1. Zn2SiO4-III (Pnma): HSE06 magnetic moment 0.00 μB per formula unit
2. monoclinic NiCo3FeSe5 (C2): r2SCAN (remark: the magnetic order is undecided) magnetic moment 0.00 μB per formula unit
3. tetragonal HfV2C (I4/mmm): r2SCAN magnetic moment 0.00 μB per formula unit
4. orthorhombic WIrCo2 (Cmcm): optB88-vdW (remark: other calculations of this phase find no net moment) magnetic moment 0.63 μB per formula unit
5. CsCl-type ScAu: PBE magnetic moment 0.00 μB per formula unit
6. rhombohedral K2Na2Sn2Sb2IBr (R3m): HSE06+D3 magnetic moment 0.00 μB per formula unit
7. Rb2MnCu2Te4 (C2/m): r2SCAN magnetic moment 3.74 μB per formula unit
8. cubic Hf3Pt3Sb4 (I-43d): r²SCAN+rVV10 magnetic moment 0.00 μB per formula unit
9. tetragonal Pb2VO4 (I4/mmm): optB86b-vdW (remark: other calculations of this phase find no net moment) magnetic moment 0.96 μB per formula unit
10. CrFeCl4 (Cm): rev-vdW-DF2 (remark: another spin order may be lower) magnetic moment 7.87 μB per formula unit
11. tetragonal HClO (P41): r²SCAN+D4 magnetic moment 0.00 μB per formula unit
12. tetragonal Cs3LuCl6 (I4/m): r²SCAN+rVV10 magnetic moment 0.00 μB per formula unit
13. orthorhombic TlAgTe (Pnma): HSE06 magnetic moment 0.00 μB per formula unit
14. hexagonal Ag4P3 (P6/mmm): r²SCAN+rVV10 magnetic moment 0.00 μB per formula unit
15. glaserite-type K3ScV2O8: PBEsol magnetic moment 0.00 μB per formula unit
16. V2CoNiGe2 (P-4m2): BLYP (remark: another spin order may be lower) magnetic moment 0.97 μB per formula unit
17. B20 MnSi: HSE06 magnetic moment 1.03 μB per formula unit
18. orthorhombic KClO4 (Fmm2): PBE magnetic moment 0.00 μB per formula unit
19. monoclinic LiY2S3 (C2/m): r2SCAN magnetic moment 0.00 μB per formula unit
20. monoclinic HfVSe2Te2 (P2/m): HSE06+D3(BJ) (remark: another spin order may be lower) magnetic moment 1.45 μB per formula unit
21. tetragonal Ca2NiO4 (I4/mmm): r2SCAN (remark: the magnetic order is undecided) magnetic moment 0.08 μB per formula unit
22. α-V2O5 (Pmmn): r2SCAN magnetic moment 0.00 μB per formula unit
23. orthorhombic TlTaWO6 (Ima2): r²SCAN+rVV10 magnetic moment 0.00 μB per formula unit
24. tetragonal PNH4 (P41): r²SCAN+D4 magnetic moment 0.00 μB per formula unit